At the r2SCAN meta-GGA level, SrMgSn3 (space group I-4m2) shows a reflectivity at 450 nm of 63 %, a reflectivity at 550 nm of 60 %, a reflectivity at 633 nm of 53 % and a reflectivity at 650 nm of 53 %.
According to r2SCAN meta-GGA, rhombohedral TiScBa2S6 (space group No. 166) has a reflectivity at 450 nm of 22 %, a reflectivity at 550 nm of 24 %, a reflectivity at 633 nm of 30 % and a reflectivity at 650 nm of 30 %.
According to r2SCAN meta-GGA, tetragonal SnNi4La2P3 (space group No. 115) has a reflectivity at 450 nm of 43 %, a reflectivity at 550 nm of 45 %, a reflectivity at 633 nm of 47 % and a reflectivity at 650 nm of 47 %.
According to r2SCAN meta-GGA, cubic Cr3Mo (space group No. 225) has a reflectivity at 450 nm of 61 %, a reflectivity at 550 nm of 61 %, a reflectivity at 633 nm of 59 % and a reflectivity at 650 nm of 58 %.
At the r2SCAN meta-GGA level, tetragonal Ga6PdY (space group No. 123) shows a reflectivity at 450 nm of 62 %, a reflectivity at 550 nm of 61 %, a reflectivity at 633 nm of 60 % and a reflectivity at 650 nm of 60 %.
According to r2SCAN meta-GGA, tetragonal Ni9CeSi4 (space group No. 140) has a reflectivity at 450 nm of 45 %, a reflectivity at 550 nm of 52 %, a reflectivity at 633 nm of 54 % and a reflectivity at 650 nm of 54 %.
According to r2SCAN meta-GGA, La2IrPd3In2 (space group P3m1) has a reflectivity at 450 nm of 48 %, a reflectivity at 550 nm of 47 %, a reflectivity at 633 nm of 54 % and a reflectivity at 650 nm of 57 %.
According to r2SCAN meta-GGA, orthorhombic AuRhRuNb (space group No. 47) has a reflectivity at 450 nm of 65 %, a reflectivity at 550 nm of 64 %, a reflectivity at 633 nm of 65 % and a reflectivity at 650 nm of 65 %.
At the r2SCAN meta-GGA level, Y3Pd2AgIn3 (space group P-62m) shows a reflectivity at 450 nm of 47 %, a reflectivity at 550 nm of 54 %, a reflectivity at 633 nm of 54 % and a reflectivity at 650 nm of 53 %.
At the r2SCAN meta-GGA level, orthorhombic SnY3S2 (space group No. 71) shows a reflectivity at 450 nm of 37 %, a reflectivity at 550 nm of 34 %, a reflectivity at 633 nm of 34 % and a reflectivity at 650 nm of 34 %.
According to r2SCAN+rVV10, triclinic CaSb3 (space group No. 2) has a reflectivity at 450 nm of 57 %, a reflectivity at 550 nm of 54 %, a reflectivity at 633 nm of 54 % and a reflectivity at 650 nm of 54 %.
At the r2SCAN meta-GGA level, Mg3Ag3Ga8 (space group Immm) shows a reflectivity at 450 nm of 72 %, a reflectivity at 550 nm of 73 %, a reflectivity at 633 nm of 71 % and a reflectivity at 650 nm of 70 %.
According to r2SCAN meta-GGA, trigonal CuRh2 (space group No. 164) has a reflectivity at 450 nm of 69 %, a reflectivity at 550 nm of 74 %, a reflectivity at 633 nm of 77 % and a reflectivity at 650 nm of 77 %.
According to r2SCAN meta-GGA, tetragonal Ga3PtLa (space group No. 119) has a reflectivity at 450 nm of 53 %, a reflectivity at 550 nm of 54 %, a reflectivity at 633 nm of 51 % and a reflectivity at 650 nm of 52 %.
According to r2SCAN meta-GGA, rhombohedral Ir3MnY2 (space group No. 166) has a reflectivity at 450 nm of 55 %, a reflectivity at 550 nm of 55 %, a reflectivity at 633 nm of 56 % and a reflectivity at 650 nm of 57 %.
At the r2SCAN meta-GGA level, Ta4RuC2 (space group Cmcm) shows a reflectivity at 450 nm of 50 %, a reflectivity at 550 nm of 54 %, a reflectivity at 633 nm of 51 % and a reflectivity at 650 nm of 51 %.
According to r2SCAN meta-GGA, monoclinic ZnAgCa2N (space group No. 11) has a reflectivity at 450 nm of 41 %, a reflectivity at 550 nm of 46 %, a reflectivity at 633 nm of 49 % and a reflectivity at 650 nm of 49 %.
According to r2SCAN meta-GGA, hexagonal GaCuHf4C2 (space group No. 187) has a reflectivity at 450 nm of 43 %, a reflectivity at 550 nm of 36 %, a reflectivity at 633 nm of 51 % and a reflectivity at 650 nm of 50 %.
According to r2SCAN meta-GGA, full-Heusler AlFeCo2 has a reflectivity at 450 nm of 54 %, a reflectivity at 550 nm of 70 %, a reflectivity at 633 nm of 60 % and a reflectivity at 650 nm of 58 %.
At the r2SCAN meta-GGA level, tetragonal Bi2LaO4Se (space group No. 123) shows a reflectivity at 450 nm of 19 %, a reflectivity at 550 nm of 17 %, a reflectivity at 633 nm of 15 % and a reflectivity at 650 nm of 14 %.
At the r2SCAN meta-GGA level, rhombohedral AlZnPtSr (space group No. 160) shows a reflectivity at 450 nm of 53 %, a reflectivity at 550 nm of 64 %, a reflectivity at 633 nm of 68 % and a reflectivity at 650 nm of 68 %.
According to r2SCAN meta-GGA, tetragonal ZnPd9Ta2 (space group No. 123) has a reflectivity at 450 nm of 61 %, a reflectivity at 550 nm of 65 %, a reflectivity at 633 nm of 61 % and a reflectivity at 650 nm of 60 %.
At the r2SCAN meta-GGA level, Y4Au3In (space group P4/mmm) shows a reflectivity at 450 nm of 41 %, a reflectivity at 550 nm of 42 %, a reflectivity at 633 nm of 45 % and a reflectivity at 650 nm of 45 %.
At the r2SCAN meta-GGA level, orthorhombic IrRhZr2 (space group No. 63) shows a reflectivity at 450 nm of 47 %, a reflectivity at 550 nm of 51 %, a reflectivity at 633 nm of 53 % and a reflectivity at 650 nm of 54 %.